Computed values

compound	space group	functional	phonon free energy at 50 K [meV atom⁻¹]	phonon free energy at 100 K [meV atom⁻¹]	phonon free energy at 200 K [meV atom⁻¹]	phonon free energy at 298 K [meV atom⁻¹]	phonon free energy at 600 K [meV atom⁻¹]	phonon free energy at 1000 K [meV atom⁻¹]
LiSi$_2$N$_3$	Cmc2$_1$, No. 36	r2SCAN	107	106	103	96	45	-72
InMo$_3$Te$_3$	P6$_3$/m, No. 176	r2SCAN+rVV10	25	18	-7	-43	-199	-465